{"formula": "InAl3N3As", "sg": "Pm", "xc": "PET-OMAD-S (machine-learned potential)", "unit cell volume [Å³]": 112.9, "number of formula units Z": 1}